Computed values

r2SCAN+rVV10 run on I41/amd ScPO4(100) on I41/amd HfSiO4(100) finished: work of separation = 2.36 J/m², shortest distance across = 2.08 Å, interface dipole = 0.00103 eV
r2SCAN+rVV10 run on P63/mmc PtSn(10-10) on Fm-3m CaO(100) (remark: this method failed a lab check: work of separation) finished: work of separation = 0.740 J/m²
r2SCAN+rVV10 run on orthorhombic PbO(100) with a hexagonal TaB2(10-12) overlayer, fit 2 (remark: this method failed a lab check: work of separation) finished: work of separation = 1.17 J/m²
r2SCAN+rVV10 run on trigonal Sm2O2S(0001) with an orthorhombic BaB2Se6(001) overlayer finished: work of separation = 0.43 J/m², shortest distance across = 2.75 Å, interface dipole = 0.65 eV
r2SCAN+rVV10 run on tetragonal CuBSe2(110) with a monoclinic La2SiO5(10-1) overlayer finished: work of separation = 0.790 J/m², shortest distance across = 1.39 Å, interface dipole = -1.04 eV
r2SCAN+rVV10 run on tetragonal LaOF(001) with a cubic MgO(100) overlayer finished: work of separation = 0.785 J/m², shortest distance across = 2.03 Å, interface dipole = -0.592 eV
r2SCAN+rVV10 run on rhombohedral NaHF2(11-20) with a tetragonal TiAlN2(001) [rock salt (100)] overlayer (remark: this method failed a lab check: work of separation) finished: work of separation = 1.16 J/m²
r2SCAN+rVV10 run on Bi(0001)/TiN(001) interface finished: work of separation = 0.70 J/m², work of adhesion (at most twice the metal's surface energy) = 0.62 J/m², contact angle = 0 degrees, spacing = 2.95 Å
r2SCAN+rVV10 run on cubic TbHg(100) with a cubic Li(100) overlayer, fit 3 finished: work of separation = 1.65 J/m², shortest distance across = 2.51 Å, contact potential = -1.31 eV
r2SCAN+rVV10 run on P4/mmm FeNi(100) on P-3m1 La2O3(0001) (remark: this method failed a lab check: work of separation) finished: work of separation = 1.83 J/m²
r2SCAN+rVV10 run on cubic Ge(110) with a cubic Si(110) overlayer, fit 3 finished: work of separation = 3.00 J/m², shortest distance across = 2.41 Å, interface dipole = 0.10 eV
r2SCAN+rVV10 run on cubic PrN(100) with a rhombohedral RbTmS2(10-11) overlayer, fit 2 finished: work of separation = 0.326 J/m², shortest distance across = 3.30 Å, interface dipole = -1.24 eV
r2SCAN+rVV10 run on cubic BAs(110) with a tetragonal Zr3Te(110) overlayer (remark: this method failed a lab check: work of separation) finished: work of separation = 3.61 J/m²
r2SCAN+rVV10 run on tetragonal Zr3GeO8(001) with a tetragonal KrF2(101) overlayer finished: work of separation = 1.19 J/m², shortest distance across = 1.98 Å, interface dipole = 0.229 eV
r2SCAN+rVV10 run on tetragonal CuGaS2(101) with a cubic Li3Sb(110) overlayer finished: work of separation = 0.986 J/m², shortest distance across = 2.26 Å, interface dipole = -0.786 eV
r2SCAN+rVV10 run on P4/mmm TaRu(110) on P6/mmm ThIr5(10-10) finished: work of separation = 5.27 J/m², shortest distance across = 2.45 Å, contact potential = -1.00 eV